crystal	symmetry	system	method	result
Pd₂TeSe₆	#162	Pb_{Pd} defect, substituted fraction x = 1/6	optB86b-vdW	DOS within ~0.4 eV of EF 0.438 states/eV per atom
AgSnO(AsO₄)	#15	(1 1 1̄)-oriented surface, O-terminated, with Sn beneath, from the bulk band edges	HSE	surface electron affinity 4.89 eV
orthorhombic chromium vanadate	-	-	r2SCAN+U shifted to the HSE06 gap	RI (long-wavelength limit) 2.20; electronic dielectric constant 4.84; n at 589 nm 2.28; birefringence in the long-wavelength limit 0.105; birefringence at a wavelength of 589 nm 0.113; Abbe number 21
Pb₃Ti₂O₇	#25	-	HSE	computed band gap Eg 2.95 eV